Calculated properties

With DFT (PBE), we obtain for Eu2O4V [#139] a volume of the conventional unit cell (14 atoms) of 181.4 Å³.